Computed values

formula & space group & functional & result \\
\hline
MoN & R-3m & r2SCAN & volume of the conventional unit cell (hexagonal axes, 18 atoms) 180.4 Å³; volume per atom 10.02 Å³ \\
PdSb$_{6}$P & No. 166 & LDA & volume of the conventional unit cell (hexagonal axes) 575.0 Å³; number of formula units Z 3 \\
Y$_{2}$ZnAl$_{3}$ & No. 156 & PET-OMAD-S (machine-learned potential) & volume of the conventional unit cell (6 atoms) 121.4 Å³; volume per atom 20.24 Å³ \\
BaGa$_{2}$B$_{2}$O$_{7}$ & No. 155 & r2SCAN & volume of the conventional unit cell (hexagonal axes) 563.4 Å³; number of formula units Z 3; volume per atom 15.65 Å³ \\
BaLaCuS$_{3}$ & No. 62 & r2SCAN & volume of the conventional unit cell (Z = 4) 570.7 Å³ \\
K4Ac3PaS8 & R-3m & r²SCAN+rVV10 & volume of the conventional unit cell (hexagonal axes, 48 atoms) 1420 Å³ \\
MgCd3Se3Te & P3m1 & PBEsol & volume of the conventional unit cell 233.3 Å³; number of formula units Z 1 \\
ThMgTl & P-62m & r2SCAN & volume of the conventional unit cell (9 atoms) 246.2 Å³; volume per atom 27.35 Å³ \\
HfTa$_{3}$ & No. 187 & RPBE & volume of the conventional unit cell 79.38 Å³; number of formula units Z 1 \\
Na$_{2}$CuBe$_{3}$P$_{3}$ & No. 63 & r²SCAN+rVV10 & volume of the conventional unit cell (36 atoms) 586.1 Å³ \\
Zn2Al3 & C2/m & r2SCAN & volume of the conventional unit cell 313.6 Å³; number of atoms in the cell 20 \\
thallium(I) selenide & No. 164 & HSE06 & volume of the conventional unit cell 104.7 Å³; number of formula units Z 1 \\
CsCl-type TiPd & - & SevenNet-0 (machine-learned potential) & volume of the conventional unit cell 32.19 Å³; number of formula units Z 1 \\
Y$_{2}$PdAu & No. 225 & r2SCAN & volume of the conventional unit cell (Z = 4) 356.0 Å³ \\
InGa$_{3}$NAs$_{3}$ & No. 156 & r2SCAN & volume of the conventional unit cell 169.4 Å³; number of atoms in the cell 8 \\
barium & No. 225 & LDA & volume of the conventional unit cell (4 atoms) 191.2 Å³ \\